tetragonal AuGaO₂ (gold gallium oxide) (space group P4/mmm, no. 123) / DFT-LDA / volume of the unit cell (Z = 1) 49.98 Å³
monoclinic intermetallic Ti₅Ta (space group P2/m, no. 10) / DFT (PBEsol) (remark: doubtful: it relaxed to a cell whose proportions differ from the given one's by over 8%) / volume of the unit cell (Z = 1) 101.1 Å³
Hf4ZrN4 (space group I4/m) / hybrid DFT (HSE06) / volume of the unit cell (18 atoms) 232.7 Å³
monoclinic Li2 Na2 O1 S3 Zr1 (space group Cm, no. 8) / DFT (r2SCAN) / volume of the unit cell 318.7 Å³ / number of atoms in the cell 18
AuAg4 (space group Immm) / DFT (PBEsol) / volume of the unit cell 167.0 Å³ / number of atoms in the cell 10 / volume per atom 16.70 Å³
orthorhombic Ga2 Se1 Te3 Tl2 (space group Fmm2, no. 42) / DFT (PBEsol) / volume of the unit cell 908.9 Å³ / number of atoms in the cell 32 / volume per atom 28.40 Å³
trigonal O1 Pt1 S1 (space group P3m1, no. 156) / rev-vdW-DF2 / volume of the unit cell (Z = 1) 42.64 Å³
trigonal B1 Cd3 H4 K2 (space group P3, no. 143) / r²SCAN+rVV10 / volume of the unit cell (Z = 1) 212.7 Å³